Calculated properties

We ran r²SCAN+D3(BJ) on trigonal ScSiSe3 (P-31m) (remark: doubtful) and found that its CBM effective mass is 0.93 m0.

We ran r²SCAN on neutral Vac_Si (site 1 of 3) in monoclinic ordered Ge1.5Si1.5N4 (Cc) (relative to the pure elements, supercell of 28 atoms) and found that its energy of formation is 11.87 eV.

We ran r²SCAN on trigonal Ba2Rh4InSn (P-3m1) (remark: metallic, and in good metals electrons carry most of the heat) and found that its Pugh's ductility index (B/G) is 2.71, its longitudinal sound velocity is 3.75 km/s, its shear wave velocity is 1.87 km/s, its Debye-averaged speed of sound is 2.09 km/s, its T_D is 212 K and its minimum lattice thermal conductivity κ_min is 0.48 W/(m·K).

When tetragonal Sr2CuAu3Ge4 (P-4m2) is calculated with r²SCAN, the real part of the dielectric function at 633 nm is -6.4 and the ε″(633 nm) is 9.4.

We ran r²SCAN+rVV10 on orthorhombic CaSn2Sb2 (Cmcm) and found that its DOS(E_F) (with SOC) is 0.32 per eV per atom.

When monoclinic Sr2TaN3 (C2/c) is calculated with r²SCAN (remark: without LO-TO splitting), the highest Γ-point phonon frequency is 955 1/cm.

When rhombohedral LaYMg2Au4 (R-3m) is calculated with r²SCAN, the bulk modulus B is 79 GPa.

When O_F in monoclinic SrAlF5 (P2_1/c) (on the 4e position, fractional coordinates 0.37, 0.01, 0.78) is calculated with r²SCAN with HSE06 band edges, the number of singly occupied orbitals in the +1 charge state is 2, the number of singly occupied orbitals in the 0 charge state is 1 and the number of singly occupied orbitals in the -1 charge state is 0.00.

We ran r²SCAN with HSE06 band edges on K_Ba in trigonal Ba2(BO3)Br (P-3m1) (Wyckoff position 2d (1/3, 2/3, 0.7)) (remark: further charges may be stable) and found that its acceptor ionization energy (0/-) is 1.06 eV and its trap depth E_c − E_t (0/-) is 3.83 eV.

When cubic Hf3NbAl12 (Im-3m) is calculated with SevenNet-0 (machine-learned potential), the cell volume per atom is 16.8 Å³/atom.

We ran r²SCAN on the rhombohedral NaMn(CN)3 (01-12) surface (R-3) (Na (out of NaC) termination above N, C (out of NaC) and N) and found that its electron work function is 5.19 eV.

We ran r²SCAN+rVV10 shifted to the HSE06 gap on triclinic C8H11ClN4S (P-1) and found that its threshold energy for direct absorption of 1 per micrometer is 3.93 eV, its theoretical absorption edge offset above E_g is 0.09 eV, its threshold energy for direct absorption of 10 per micrometer is 3.99 eV, its absorption coefficient at 589 nm from direct transitions is 0.00 per μm and its ideal solar conversion efficiency of a 0.5 micron thick PV cell without phonon-assisted absorption is 0.1 %.

When a-ZrN (atomic ratio Zr:N = 73:27) is calculated with r²SCAN (remark: a learned potential made the glass), the mass per unit volume is 6.407 g/cm³, the average CN is 10.807, the average bond length is 2.943 Å and the ΔE_f is -0.843 eV atom⁻¹.

When tetragonal InO (I4/mmm) (+2% equibiaxial strain in (001)) is calculated with PBEsol, the theoretical minimum vertical band gap is 0.228 eV.

When monoclinic Li2BiSbTe4 (P2/m) is calculated with PBEsol (remark: doubtful: two programs disagree under PBEsol), the lowest zone-centre optic mode frequency (negative when imaginary) is 35.58 1/cm.

When Sr2AuZn4Si3 (P-4m2) is calculated with r²SCAN, the formation energy per atom is -0.38 eV atom⁻¹.